First-principles data

MnPd2As (Fm-3m); r2SCAN (remark: has imaginary modes; without LO-TO splitting); top optical phonon 180 cm-1
Nb2MoZn (P4/mmm, no. 123), -2.25% strain applied along the [110] axis; r2SCAN (remark: without LO-TO splitting); top optical phonon 254 cm-1
C5H10N2O6 (P21), at 4 GPa; rVV10 (remark: without LO-TO splitting); top optical phonon 3533 cm-1
TiNbBi (P4/nmm); HSE06 (remark: without LO-TO splitting); top optical phonon 275 cm-1
KPt2Se3 (R-3m, no. 166); r²SCAN+rVV10 (remark: without LO-TO splitting); top optical phonon 228 cm-1
RbVSe2 (Fddd, no. 70); r²SCAN+rVV10 (remark: without LO-TO splitting); top optical phonon 344 cm-1
Ta2O5 (C2/m, no. 12); r2SCAN (remark: without LO-TO splitting); top optical phonon 861 cm-1
Sc4PdNi2Cu (R-3m), +1.5% shear strain between [0001] and [1-100]; PBEsol (remark: without LO-TO splitting); top optical phonon 262 cm-1
K2Li2TiS4 (P42/mcm, no. 132); r2SCAN (remark: without LO-TO splitting); top optical phonon 508 cm-1
MgMoO4 (F-43m, no. 216); r2SCAN (remark: without LO-TO splitting); top optical phonon 1013 cm-1
In2Ga3P3As2 (R3m, no. 160); PBEsol (remark: without LO-TO splitting); top optical phonon 361 cm-1
In2BNP2 (Cm), -0.75% uniaxial strain along [001]; PBEsol (remark: without LO-TO splitting); top optical phonon 937 cm-1